We ran SevenNet-l3i5 (machine-learned potential) on Nb2CP MAX phase and found that its conventional cell volume (Z = 2) is 110.5 Å³.

When hexagonal LaMgNi8B2 (space group No. 191) is calculated with DFT (r2SCAN), the conventional cell volume (Z = 1) is 144.8 Å³ and the volume per atom is 12.07 Å³.

We ran DFT (r2SCAN) on CsTa(BO3)2 (space group R-3m) and found that its conventional cell volume (hexagonal axes) is 429.3 Å³, its number of formula units Z is 3 and its volume per atom is 14.31 Å³.

We ran DFT (PBEsol) on TiN and found that its conventional cell volume is 74.34 Å³ and its number of atoms in the cell is 8.

When orthorhombic Ag2SiS3 (space group No. 36) is calculated with MACE-MPA-0 (machine-learned potential), the conventional cell volume is 529.8 Å³ and the number of formula units Z is 4.

We ran DFT (PBEsol) on orthorhombic Ta2FeCoCu4 (space group No. 65) and found that its conventional cell volume is 198.8 Å³, its number of formula units Z is 2 and its volume per atom is 12.43 Å³.

When rhombohedral TlLuTe2 (space group No. 166) is calculated with PET-OMat-S (machine-learned potential), the conventional cell volume (hexagonal axes, 12 atoms) is 411.1 Å³.

We ran DFT (r2SCAN) on hexagonal CsMo3S3 (space group No. 176) and found that its conventional cell volume is 340.1 Å³ and its number of formula units Z is 2.

We ran DFT (r2SCAN) on tetragonal HfZrSnO6 (space group No. 107) and found that its conventional cell volume is 195.6 Å³ and its number of atoms in the cell is 18.

When hedyphane (Ca2Pb3As3O12Cl) is calculated with DFT (r2SCAN), the conventional cell volume is 643.6 Å³ and the number of atoms in the cell is 42.

We ran DFT (r2SCAN) on monoclinic Ti2NbIn2 (space group No. 12) and found that its conventional cell volume (Z = 2) is 190.5 Å³.

When trigonal RbMn3CrO8 (space group No. 164) is calculated with r2SCAN+rVV10, the conventional cell volume (Z = 1) is 190.7 Å³.

We ran DFT (LDA) on trigonal PtS2 (space group No. 164) and found that its conventional cell volume is 49.49 Å³ and its number of formula units Z is 1.

We ran DFT (PBE) on monoclinic SnGe3SeSTe2 (space group No. 6) and found that its conventional cell volume is 214.1 Å³ and its number of formula units Z is 1.

We ran DFT (LDA) on cubic C (space group No. 227) and found that its conventional cell volume is 44.98 Å³ and its number of atoms in the cell is 8.

We ran PET-OMat-S (machine-learned potential) on FeCo4Ga3 (space group P4/mmm) and found that its conventional cell volume (8 atoms) is 95.13 Å³.